First-principles data

According to r2SCAN, PbN2Cl2 (C2/m) has a r2SCAN gap without the coupling of 3.42 eV. According to r2SCAN, HfIr3B4 (P63/m) has an interband ε2 (0.5 eV) of 19, an interband ε2 (0.75 eV) of 25, an interband ε2 (1 eV) of 18, an interband ε2 (1.25 eV) of 18, an interband ε2 (1.5 eV) of 16 and an interband ε2 (2 eV) of 19. At the MACE-MPA-0 (machine-learned potential) level, Mo3Ag (Pm-3n) shows a lowest optical phonon at the zone centre (negative if imaginary) of 73.15 cm⁻¹. At the r2SCAN shifted to the HSE06 gap level, Ba₃SrPu₂O₉ (#12) shows a refractive index at 589 nm (nearly perpendicular to the bc plane) of 2.10, a refractive index at 589 nm (at 3° from c) of 2.10 and a refractive index at 589 nm (along b) of 2.12. According to HSE06, Ti₆Nb₄CoPd (#139) has an energy of formation of -0.03 eV/atom. At the r2SCAN level, V₄MnRu (#123) (strained +3% in shear between [100] and [001]) shows a mean distance to the nearest neighbour of 2.508 Å, a shortest distance from Ru to its first shell of neighbours of 2.555 Å and a longest distance from Ru to its first shell of neighbours of 2.595 Å. At the r2SCAN level, SrMgPdGe₂ (#119) shows a volume of 20.8 Å³/atom. According to r2SCAN, Na3Ba4O2 (P42/mnm) has a density of 2.85 g/cm³, an energy above competing phases of 148 meV/atom, a cohesive energy of 3.02 eV/atom and a states at Fermi level of 0.58 per eV per atom.